{"compound": "Sc2MnPt9", "space_group": "P4/mmm", "method": "EV93", "electronic DOS in a window of about ±0.4 eV centered on the Fermi energy [states/eV per atom]": 0.695, "spin polarization near the Fermi level [%]": 14.36, "maximum local spin moment [μ_B]": 3.826}
{"compound": "VTaCSi", "space_group": "P-3m1", "system": "O(C) defect (next to 6 V), 1 out of 8", "method": "AM05", "electronic DOS in a window of about ±0.4 eV centered on the Fermi energy [states/eV per atom]": 0.479}
{"compound": "Pt2Si", "space_group": "P31m", "system": "Ta substituting for Pt (11-fold site), 1 in 18", "method": "vdW-DF3-opt1", "electronic DOS in a window of about ±0.4 eV centered on the Fermi energy [states/eV per atom]": 0.289}
{"compound": "SnMoS4", "space_group": "Pmma", "method": "rev-vdW-DF2", "electronic DOS in a window of about ±0.4 eV centered on the Fermi energy [states/eV per atom]": 0.347}
{"compound": "MnIn2SnO6", "space_group": "R3", "system": "neutral H(i) defect, supercell of 40 atoms", "method": "r²SCAN", "electronic DOS in a window of about ±0.4 eV centered on the Fermi energy [states/eV per atom]": 0.038, "spin polarization near the Fermi level [%]": -4.20, "net spin magnetization integrated over the cell [μ_B]": 20, "maximum local spin moment [μ_B]": 4.327}
{"compound": "Co6HfGe4", "space_group": "P-6m2", "method": "vdW-DF2", "electronic DOS in a window of about ±0.4 eV centered on the Fermi energy [states/eV per atom]": 0.944}
{"compound": "La4Ga2SiGe5", "space_group": "C2", "method": "r²SCAN", "electronic DOS in a window of about ±0.4 eV centered on the Fermi energy [states/eV per atom]": 0.394, "maximum zone-centre phonon frequency ω_max of the modelled cell [cm-1]": 344.9}
{"compound": "Cs2NaNbOF5", "space_group": "I4mm", "system": "neutral V(F) defect (next to 1 Na and 1 Nb), supercell of 30 atoms", "method": "PBEsol", "remark": "doubtful: the average over energy may be far from the value at the Fermi level itself, and can even change the other way", "electronic DOS in a window of about ±0.4 eV centered on the Fermi energy [states/eV per atom]": 0.380}
{"compound": "HfPt4Se9Te", "space_group": "P3m1", "system": "neutral Pt vacancy (site 2 of 4), 45-atom cell", "method": "HSE06+D3(BJ)", "electronic DOS in a window of about ±0.4 eV centered on the Fermi energy [states/eV per atom]": 0.217}
{"compound": "Hf2Mo3Cr", "space_group": "R-3m", "method": "WC", "electronic DOS in a window of about ±0.4 eV centered on the Fermi energy [states/eV per atom]": 0.638}
{"compound": "Nb4VC3", "space_group": "P63/mmc", "method": "r²SCAN", "electronic DOS in a window of about ±0.4 eV centered on the Fermi energy [states/eV per atom]": 0.406, "spin polarization near the Fermi level [%]": 31.84, "maximum local spin moment [μ_B]": 2.092}
{"compound": "Cr3Hf2Ta3C8", "space_group": "P2/m", "system": "uniaxially strained by +4.5% along [001]", "method": "r²SCAN", "electronic DOS in a window of about ±0.4 eV centered on the Fermi energy [states/eV per atom]": 0.331, "spin polarization near the Fermi level [%]": 40.44, "maximum local spin moment [μ_B]": 2.458}